We ran HSE06 on HgZnCdSe<sub>3</sub> in Cc, monoclinic and found that its unit cell volume is 648.5 Å³ and its number of atoms in the cell is 24.